At the r2SCAN meta-GGA level, ZrRh₅Al₄ (P4/mmm) shows a ⟨q_Bader⟩(Zr) of 1.49 e, a ⟨q_Bader⟩(Rh) of -1.95 e and a ⟨q_Bader⟩(Al) of 2.06 e.
According to r2SCAN meta-GGA, Sr₄PtCu₃ (Pmm2) has a single-crystal elastic constant C11 of 58.9 GPa, a single-crystal elastic constant C12 of 23.8 GPa, a single-crystal elastic constant C13 of 24.2 GPa, a single-crystal elastic constant C22 of 65.7 GPa, a single-crystal elastic constant C23 of 24.1 GPa and a single-crystal elastic constant C33 of 42.9 GPa.
According to r2SCAN meta-GGA, BaSnF₆ (Fm3̄m) has an electron effective mass of 0.75 mₑ.
According to r2SCAN meta-GGA, Ca₂Al₃Sn (R3̄m) has a d_NN(Al–Al) of 2.79 Å, an Al–Sn nearest-neighbor distance of 2.98 Å and a Ca–Sn nearest-neighbor distance of 3.30 Å.
According to r2SCAN meta-GGA, Sc₅NiTe₂ (Pbam) has a ⟨q_Bader⟩(Sc) of 1.28 e, a ⟨q_Bader⟩(Ni) of -2.71 e and a ⟨q_Bader⟩(Te) of -1.86 e.
According to r2SCAN+U, CuCoPdO₄ (Imma) (T = 300 K) has a 50% quantile of the κ_L-weighted phonon frequency distribution of 67 1/cm and a 90% quantile of the κ_L-weighted phonon frequency distribution of 220 1/cm.
At the r2SCAN+rVV10 level, Sr2Ni (C2/m) shows a d_NN(Ni–Ni) of 2.29 Å and a Sr–Ni nearest-neighbor distance of 2.97 Å.
At the r2SCAN meta-GGA level, CeUCu₂As₂O₂ (P4mm) shows a magnetic moment of 0.29 Bohr magnetons per atom.
At the r2SCAN meta-GGA level, AgNbS3 (Cmcm) (at 300 K) shows a frequency at 50% cumulative lattice thermal conductivity for 100 nm grains of 134 1/cm and a frequency at 90% cumulative lattice thermal conductivity for 100 nm grains of 247 1/cm.
According to r2SCAN meta-GGA, SmRuGe (Pnma) has a single-crystal elastic constant C44 of 60.9 GPa, a single-crystal elastic constant C55 of 41.6 GPa and a single-crystal elastic constant C66 of 68.9 GPa.
At the DFT (PBEsol) level, Ir₂PtAl₃ (P4/mmm) shows a single-crystal elastic constant C33 of 266.0 GPa, a single-crystal elastic constant C44 of 108.0 GPa, a polycrystalline Poisson's ratio ν (Hill average) of 0.315, a polycrystalline P-wave velocity of 5.180 km/s, a transverse acoustic velocity v_T in polycrystalline form of 2.695 km/s and a Debye characteristic temperature from elastic data of 374.4 K.
At the BLYP level, Ca₄SbCl₅ (Immm) (remark: doubtful) shows an electron effective mass of 0.52 mₑ.
At the r2SCAN meta-GGA level, ThPt₂B₂C (I4/mmm) shows a density of states at the Fermi level of 0.43 per eV per atom.
At the r2SCAN+rVV10 level, amorphous La70Al15Zr10Hf5 oxide (remark: a learned potential made the glass) shows a constant-volume specific heat (harmonic approximation, 500 K) of 0.408 J/(g K) and a constant-volume specific heat (harmonic approximation, 600 K) of 0.418 J/(g K).
According to r2SCAN shifted to the HSE06 gap, K₂Ru₃O₈ (C2/m) has a n(589 nm) at 9° from c of 2.50, a refractive index n for 589 nm light polarised nearly normal to the b–c plane of 2.15 and a refractive index along the b axis at 589 nm of 3.25.
At the r2SCAN meta-GGA level, ThCr2Si2-type SrCo₂Si₂ shows a Co 3d electron count per atom (filled states) of 8.1, an occupied Co 3d band center relative to the Fermi level of -2.11 eV, a Si 3p electron count per atom (filled states) of 3.2 and an occupied Si 3p band center relative to the Fermi level of -3.26 eV.
According to r2SCAN meta-GGA, Rh₂ZrAl (I4/mmm) has an atomic volume of 15.6 Å3/atom.
According to r2SCAN+SOC, hole carriers in Cs₂SnAs₂ (Ibam) (remark: The undoped crystal's own electrons and holes change the coefficient by 10 μV/K or more up to 10¹⁸ per cm³ at 900 K, and the second set's often at heavier doping and lower temperature too. Those values hang on the gap, and on giving electrons and holes the same relaxation time. r2SCAN usually makes a gap too narrow. HSE06 gives these bands a gap of 1.68 eV) has a S at carrier concentration 1e+18 cm⁻³ and T = 300 K of 501 uV/K, a S at carrier concentration 1e+19 cm⁻³ and T = 300 K of 305 uV/K, a S at carrier concentration 1e+20 cm⁻³ and T = 300 K of 131 uV/K and a S at carrier concentration 1e+21 cm⁻³ and T = 300 K of 52 uV/K.
According to r2SCAN meta-GGA, In₃AlP₄ (I4̄2m) (-1.6% (100) biaxial strain) has a strain energy E_s of 4.154 meV/atom and an average in-plane stress (σ_xx + σ_yy)/2 (tensile > 0) of -1.741 GPa.
According to r2SCAN+SOC, Ca₃Si₉B₃₆C (R3m) has an undoped conductivity σ divided by scattering time τ at 900 K of 7.8e-05 ×10¹⁸ per Ω m s.
At the r2SCAN meta-GGA level, Sc8Cu2Au (C2/m) shows a single-crystal elastic constant C46 of 1.7 GPa.
At the HSE06 hybrid DFT level, Y₅RhAu₄ (101) (P4/mmm) (thickness t = 10.3 Å) (remark: doubtful: it includes the strain energy of another functional's geometry) shows a surface energy γ of 1.27 J/m².
At the r2SCAN+rVV10 level, TaSe₃ (P2₁/m) (T = 300 K) shows a frequency at 50% cumulative lattice thermal conductivity for 100 nm grains of 54 1/cm and a frequency at 90% cumulative lattice thermal conductivity for 100 nm grains of 158 1/cm.
At the HSE06 hybrid DFT level, SrBi2F11 (Ibam) shows a calculated energy gap including spin-orbit interaction of 0.00 eV.
At the HSE06+SOC level, hole carriers in CaIn₂O₄ (Cmcm) shows a S at carrier concentration 1e+18 cm⁻³ and T = 300 K of 652 uV/K, a S at carrier concentration 1e+19 cm⁻³ and T = 300 K of 456 uV/K, a S at carrier concentration 1e+20 cm⁻³ and T = 300 K of 275 uV/K and a S at carrier concentration 1e+21 cm⁻³ and T = 300 K of 137 uV/K.
At the r2SCAN meta-GGA level, Sr2Au3Zn2 (Cmcm) shows a bare Drude plasma energy of 3.89 eV, a smallest principal value of unscreened ħω_p of 3.84 eV, an energy of the lowest-lying plasmon of 7.41 eV, a plasmonic FOM (−Re ε/Im ε) at 633 nm of 0.70, an absorptance averaged over the solar spectrum in the opaque limit of 35 % and a visible transmittance T_vis at a film thickness of 10 nm of 35 %.
At the PET-OMAD-S (machine-learned potential) level, Pb₈Sn₂Se₆TeS₃ (Pm) shows a formation energy of -0.49 eV per atom.
At the r2SCAN+rVV10 level, P6/mmm YbSi2(10-11) on Pm-3m SrTl(110) shows an interface separation energy of 1.35 J/m², a shortest distance across the interface of 2.95 Å and a contact potential difference (CPD) of 0.940 eV.
At the r2SCAN with HSE06's shift level, Te₇₃As₁₇Ge₁₀ glass (remark: a learned potential made the glass) shows a refractive index (1550 nm) of 4.494.
According to DD-RSH-CAM, the N vacancy in ScAl₇N₈ (Cm) (2a position with (x, y, z) = (0.76, 0, 0.65)) (remark: further charges may be stable) has an E(+2/+3) - E_VBM of 1.28 eV, an E_CBM - E(+2/+3) of 4.78 eV, an E(+1/+2) - E_VBM of 1.90 eV, an E_CBM - E(+1/+2) of 4.16 eV, an E(0/+1) - E_VBM of 4.21 eV and an E_CBM - E(0/+1) of 1.85 eV.
According to r2SCAN meta-GGA, ScPd₂Al (P4/mmm) has a bare Drude plasma energy of 6.04 eV, a smallest principal value of unscreened ħω_p of 5.91 eV, an energy of the lowest-lying plasmon of 13.32 eV, a plasmonic FOM (−Re ε/Im ε) at 633 nm of 0.84, an absorptance averaged over the solar spectrum in the opaque limit of 38 % and a visible transmittance T_vis at a film thickness of 10 nm of 52 %.
At the r2SCAN+U level, CaLaCrWO₆ (Pc) shows a main component V_zz of the EFG tensor at W of -19.6 ×10²¹ V/m² and a (V_xx − V_yy)/V_zz at the W site of 0.28.